Computed values

[r2SCAN+U] CoTi₂O₁₀P₂ [P2₁/c], neutral vacancy on the cobalt sublattice, Co-rich: net moment change = -1 μB
[DFT (r2SCAN)] MgGeO₃ ilmenite, neutral vacancy on the magnesium sublattice, Mg-rich: net moment change = 0.0 μB
[r2SCAN+rVV10] PbSnTe2 [R-3m], neutral Te vacancy, Te-rich: net moment change = 0.0 μB
[r2SCAN+U] AlMnF₅ [Cmcm], neutral vacancy on the aluminum sublattice, Al-rich: net moment change = 1 μB
[DFT (r2SCAN)] ilmenite-type SnCaO₃, neutral vacancy on the calcium sublattice, Ca-rich: net moment change = 0.0 μB
[r2SCAN+rVV10] beta-GeS2 [P21/c], neutral Ge vacancy, site 4e at 0.33 0.15 0.72, Ge-rich: net moment change = 0.0 μB